Calculated properties

When Mg2Co2O8H7 (space group #6) is calculated with r2SCAN (remark: the magnetic order is undecided), the magnetic moment is 0.16 Bohr magnetons per atom.